Calculated properties

At the PBEsol+DMFT level, Fe3ZnCd2 (space group P4/mmm) shows a maximum dynamically screened moment of a d shell in the paramagnetic state of 2.290 μB and a maximum equal-time d-shell moment of 2.544 μB.